Calculated properties

Calculations on monoclinic YAcRb2Te4 in P2/m with DFT (PBEsol) yield a mean high-frequency relative permittivity of 6.294 and a directionally averaged long-wavelength refractive index of 2.509.
With r²SCAN+D4, we obtain for triclinic LaSeO3F in P-1 (-4.5% strain along [001], no Poisson relaxation) a mean high-frequency relative permittivity of 2.845 and a directionally averaged long-wavelength refractive index of 1.687.
Calculations on geikielite (TiMgO3) (under uniaxial strain of -3.6% in the [1-100] direction) with r²SCAN+D3(BJ) yield a mean high-frequency relative permittivity of 4.374 and a directionally averaged long-wavelength refractive index of 2.091. As measured, unstrained TiMgO3 (geikielite (hexagonal), R-3) has a refractive index of 2.19 (mean index).
Calculations on rhombohedral Cd3MgSeTe3 in R3m with DFT (PBEsol) (remark: doubtful) yield a mean high-frequency relative permittivity of 7.801 and a directionally averaged long-wavelength refractive index of 2.793.
With DFT (PBEsol), we obtain for triclinic InNa3I3Cl3 in P1 a mean high-frequency relative permittivity of 3.686 and a directionally averaged long-wavelength refractive index of 1.920.
Calculations on Hf2TiSiO8 in Cmm2 with DFT (PBEsol) yield a mean high-frequency relative permittivity of 5.246 and a directionally averaged long-wavelength refractive index of 2.291.
With DFT (PBEsol), we obtain for palmierite-type V2Sr3O8 ((0001) plane strained biaxially by -3.6%) a mean high-frequency relative permittivity of 4.047, a directionally averaged long-wavelength refractive index of 2.012 and a birefringence (ne − no) of 0.004.
With DFT (PBEsol), we obtain for monoclinic Pb5SrTe6 in C2/m (with the lattice vectors of SrSn5Te6) (remark: doubtful) a mean high-frequency relative permittivity of 22.50 and a directionally averaged long-wavelength refractive index of 4.744.
With r2SCAN meta-GGA, we obtain for triclinic CuSc3O6 in P-1 (remark: doubtful) a mean high-frequency relative permittivity of 6.071 and a directionally averaged long-wavelength refractive index of 2.464.
With r²SCAN+D3(BJ)-ATM, we obtain for trigonal Zn2SrF6 in P-31m (under uniaxial strain of -1% in the [1-100] direction) a mean high-frequency relative permittivity of 2.183 and a directionally averaged long-wavelength refractive index of 1.478.
With DFT (PBEsol), we obtain for monoclinic RbIBr in C2/m a mean high-frequency relative permittivity of 3.610 and a directionally averaged long-wavelength refractive index of 1.900.
With DFT-LDA, we obtain for cubic Zn4RhSc in F-43m (remark: doubtful) a mean high-frequency relative permittivity of 30.50 and a directionally averaged long-wavelength refractive index of 5.523.
Calculations on monoclinic CuMgKS2 in P2/c (shear strain of +3% between the [001] and [010] directions) with DFT (PBEsol) yield a mean high-frequency relative permittivity of 4.480 and a directionally averaged long-wavelength refractive index of 2.117.
Calculations on monoclinic InYO3 in Cm with DFT (PBEsol) yield a mean high-frequency relative permittivity of 4.813 and a directionally averaged long-wavelength refractive index of 2.194.
Calculations on monoclinic Be2Si2As3P in C2 with DFT (PBEsol) (remark: doubtful) yield a mean high-frequency relative permittivity of 10.65 and a directionally averaged long-wavelength refractive index of 3.264.
With DFT (PBEsol), we obtain for MgSiPAs in I212121 (remark: doubtful) a mean high-frequency relative permittivity of 9.550 and a directionally averaged long-wavelength refractive index of 3.090.
With r²SCAN+D3(BJ), we obtain for orthorhombic Li5NaBr2I4 in Cmmm a mean high-frequency relative permittivity of 3.483 and a directionally averaged long-wavelength refractive index of 1.866.
Calculations on orthorhombic InAlBaSe2Te2 in Ama2 with r2SCAN meta-GGA yield a mean high-frequency relative permittivity of 5.788 and a directionally averaged long-wavelength refractive index of 2.406.
Calculations on monoclinic PbSn2S2I2 in C2/m with r2SCAN meta-GGA yield a mean high-frequency relative permittivity of 7.407 and a directionally averaged long-wavelength refractive index of 2.722.
Calculations on InGa3Al2P4As2 in Cm with DFT (PBEsol) (remark: doubtful) yield a mean high-frequency relative permittivity of 10.74 and a directionally averaged long-wavelength refractive index of 3.277.
With DFT-LDA, we obtain for cubic AuScBa2O6 in Fm-3m (remark: doubtful) a mean high-frequency relative permittivity of 6.625 and a directionally averaged long-wavelength refractive index of 2.574.
Calculations on tetragonal ZnLiPO4 in I-4 (under uniaxial strain of -1% in the [100] direction) with r²SCAN+D3(BJ)-ATM yield a mean high-frequency relative permittivity of 2.598 and a directionally averaged long-wavelength refractive index of 1.612.